Simulation summary

barytocalcite barium calcium carbonate, Tb dopant on a Ca site, in the growth regime where the defect forms most readily by r2SCAN with HSE06 band edges => formation energy with Fermi level at valence band top (charge +1) -2.72 eV, formation energy with Fermi level at valence band top (charge 0) 2.40 eV, formation energy with Fermi level at valence band top (charge -1) 7.17 eV, formation energy with Fermi level at valence band top (charge -2) 12.88 eV, formation energy with Fermi level at valence band top (charge -3) 18.87 eV
BaMgTe2 [Pnma, no. 62], H interstitial, in the growth regime where the defect forms most readily by r2SCAN+rVV10 with HSE06 band edges => formation energy with Fermi level at valence band top (charge +1) 0.83 eV, formation energy with Fermi level at valence band top (charge -1) 2.44 eV
kyanite (Al2O5Si) [P-1, no. 2], Ti dopant on an Al site, 2i site at (0.45, 0.7, 0.7), under the growth conditions most favorable for the defect by r2SCAN with HSE06 band edges => formation energy with Fermi level at valence band top (charge +1) -3.19 eV, formation energy with Fermi level at valence band top (charge -1) 6.88 eV, formation energy with Fermi level at valence band top (charge -2) 14.93 eV, formation energy with Fermi level at valence band top (charge -3) 22.48 eV
Hf3GeO8 [I-42m], Hf vacancy, site 2a at 0 0 0, in the growth that favours it most by r2SCAN with HSE06 band edges (remark: further charges may be stable) => formation energy with Fermi level at valence band top (charge +2) 5.38 eV, formation energy with Fermi level at valence band top (charge 0) 8.45 eV, formation energy with Fermi level at valence band top (charge -1) 10.28 eV, formation energy with Fermi level at valence band top (charge -2) 11.47 eV, formation energy with Fermi level at valence band top (charge -3) 12.47 eV, formation energy with Fermi level at valence band top (charge -4) 14.01 eV
Mg3S4Zn [P-43m, no. 215], S vacancy, in the growth regime where the defect forms most readily by r2SCAN with HSE06 band edges => formation energy with Fermi level at valence band top (charge +2) -1.76 eV, formation energy with Fermi level at valence band top (charge +1) 0.41 eV, formation energy with Fermi level at valence band top (charge 0) 2.62 eV, formation energy with Fermi level at valence band top (charge -1) 6.54 eV, formation energy with Fermi level at valence band top (charge -2) 10.95 eV
BiLaO4 [C2/c, no. 15], F dopant on an O site, Wyckoff site 8f, x = 0.16, y = 0.29, z = 0.66, chemical potentials fixed by the decomposition phases by r2SCAN with HSE06 band edges (remark: further charges may be stable) => formation energy with Fermi level at valence band top (charge +1) -1.34 eV, formation energy with Fermi level at valence band top (charge -1) 2.61 eV
MgCdO2 [R-3m], Mn on Mg's site, in the growth that favours it most by r2SCAN with HSE06 band edges => formation energy with Fermi level at valence band top (charge +2) -4.40 eV, formation energy with Fermi level at valence band top (charge +1) -2.30 eV, formation energy with Fermi level at valence band top (charge 0) 0.23 eV
2H-WSe2 [P63/mmc], Fe on W's site, in the growth that favours it most by r2SCAN+rVV10 with HSE06 band edges => formation energy with Fermi level at valence band top (charge +2) 1.75 eV, formation energy with Fermi level at valence band top (charge +1) 1.52 eV, formation energy with Fermi level at valence band top (charge 0) 1.84 eV, formation energy with Fermi level at valence band top (charge -1) 2.65 eV, formation energy with Fermi level at valence band top (charge -2) 3.84 eV, formation energy with Fermi level at valence band top (charge -3) 5.34 eV
AlGaSb2 [P-4m2, no. 115], Mg dopant on a Ga site, in the growth regime where the defect forms most readily by r2SCAN+rVV10 with HSE06 band edges => formation energy with Fermi level at valence band top (charge 0) 0.84 eV, formation energy with Fermi level at valence band top (charge -1) 0.86 eV
CaGa2P2 [P6_3/mmc, no. 194], Ge dopant on a P site, in the growth regime where the defect forms most readily by r2SCAN with HSE06 band edges => formation energy with Fermi level at valence band top (charge 0) 0.23 eV, formation energy with Fermi level at valence band top (charge -1) 0.24 eV
O6P2Pt [Pmna, no. 53], native O interstitial, in the growth regime where the defect forms most readily by r2SCAN with HSE06 band edges (remark: further charges may be stable) => formation energy with Fermi level at valence band top (charge 0) 2.54 eV, formation energy with Fermi level at valence band top (charge -1) 3.94 eV, formation energy with Fermi level at valence band top (charge -2) 6.65 eV
S4Sc2Sr [Pnma, no. 62], Sr vacancy, in the growth regime where the defect forms most readily by r2SCAN with HSE06 band edges => formation energy with Fermi level at valence band top (charge +2) 1.38 eV, formation energy with Fermi level at valence band top (charge +1) 2.26 eV, formation energy with Fermi level at valence band top (charge 0) 1.75 eV, formation energy with Fermi level at valence band top (charge -2) 2.78 eV